{"formula": "tetragonal molybdenum mononitride (MoN)", "sg": "I4/mmm", "case": "lattice fixed to that of CrN", "xc": "hybrid DFT (HSE06)", "density of states within about 0.4 eV of the Fermi level [states/eV per atom]": 0.572, "highest zone-centre vibration of the computed cell [cm⁻¹]": 546.5}
{"formula": "cubic In3Lu", "sg": "Pm-3m", "xc": "DFT-PBEsol", "density of states within about 0.4 eV of the Fermi level [states/eV per atom]": 0.434, "shear modulus (Hill average) [GPa]": 30.18, "Young's modulus (Hill average) [GPa]": 78.04, "elastic constant C11 [GPa]": 98.80, "elastic constant C12 [GPa]": 44.92, "elastic constant C44 [GPa]": 32.55}
{"formula": "tetragonal Hf2CN", "sg": "I4_1/amd", "xc": "DFT-PBEsol", "density of states within about 0.4 eV of the Fermi level [states/eV per atom]": 0.210, "energy relative to the Pmm2 order [meV/atom]": -8.656}
{"formula": "tetragonal In2Cd3MgCa6", "sg": "I4mm", "case": "lattice fixed to that of Ca6MgCd3Al2", "xc": "LAK", "density of states within about 0.4 eV of the Fermi level [states/eV per atom]": 0.520}
{"formula": "tetragonal CuZr4P", "sg": "P4/mcc", "xc": "hybrid DFT (HSE06)", "density of states within about 0.4 eV of the Fermi level [states/eV per atom]": 0.679}
{"formula": "tetragonal FeSrBa2O6", "sg": "I4/m", "xc": "DFT (r2SCAN)", "remark": "doubtful", "density of states within about 0.4 eV of the Fermi level [states/eV per atom]": 0.396, "spin polarisation near the Fermi level [%]": -88.43, "largest spin moment on one atom [μB]": 2.495}
{"formula": "Zr4InN2", "sg": "Cmcm", "case": "Zn substituting for In, 1 in 4", "xc": "hybrid DFT (HSE06)", "density of states within about 0.4 eV of the Fermi level [states/eV per atom]": 0.298}
{"formula": "NbPt3S8", "sg": "P-3m1", "case": "+2.4% biaxial strain in the (0001) plane", "xc": "v2-sregTM", "density of states within about 0.4 eV of the Fermi level [states/eV per atom]": 0.230}